Computed values

Se_P in calcium gallium phosphide (CaGa2P2) (P63/mmc, no. 194) (at the allowed chemical potentials that minimize its formation energy) was studied in r2SCAN with HSE06 band edges (remark: further charges may be stable), where its formation energy with the Fermi level at midgap equals 1.96 eV.

Within r2SCAN+rVV10 with HSE06 band edges, interstitial H in Cu2CdGeTe4 (I-42m) (in the growth that favours it most) is found to have a formation energy with the Fermi level at midgap of 1.74 eV.

Within r2SCAN with HSE06 band edges, Si_Mg in MgSiAsP (I212121, no. 24) (at the allowed chemical potentials that minimize its formation energy) is found to have a formation energy with the Fermi level at midgap of 1.30 eV.

N on B's site in h-BN (P63/mmc) (in the growth that favours it most) was studied in r2SCAN+rVV10 with HSE06 band edges (remark: further charges may be stable; The perfect crystal gains by a distortion that a defect or a carrier set off in another calculation, so it is probably unstable at 0 K, and these numbers are for the undistorted form), where its formation energy with the Fermi level at midgap equals 5.94 eV.

Within r2SCAN+rVV10 with HSE06 band edges, Sn on In's site in BiIn3S4 (Cc) (site 4a at 0.03 0.39 0.78, in the growth that favours it most) is found to have a formation energy with the Fermi level at midgap of -0.22 eV.

Interstitial Cl in anatase TiO2 (I41/amd) (in the growth that favours it most) was studied in r2SCAN with HSE06 band edges (remark: further charges may be stable), where its formation energy with the Fermi level at midgap equals 4.82 eV.

O_As in Al2SbAs (I-42d, no. 122) (at the allowed chemical potentials that minimize its formation energy) was studied in r2SCAN+rVV10 with HSE06 band edges (remark: further charges may be stable), where its formation energy with the Fermi level at midgap equals 2.97 eV.

Pr on Ca's site in orthorhombic Ca2Si (Pnma) (site 4c at 0.15 0.25 0.58, in the growth that favours it most) was studied in r2SCAN with HSE06 band edges (remark: further charges may be stable), where its formation energy with the Fermi level at midgap equals 0.16 eV.